DFT (r2SCAN) gives a neutral Nb vacancy in TiNbCo4 (space group C2/m) (36-atom cell, from the pure elements) (remark: doubtful: it includes the strain energy of another functional's geometry) a defect formation energy of 2.21 eV.
DFT (LDA) predicts that a neutral Hf vacancy in HfRuRhIn (space group F-43m, #216) (32-atom cell, chemical potentials of the pure elements) (remark: doubtful: it includes the strain energy of another functional's geometry) has a defect formation energy of 5.37 eV.
DFT (r2SCAN) gives a neutral Co vacancy in Fe$_{7}$Co (space group I4/mmm, #139) (Co-rich) a defect formation energy of 2.64 eV.
DFT (r2SCAN) gives a neutral Zr vacancy in WC-type zirconium monotelluride (Zr-rich) a defect formation energy of 1.95 eV.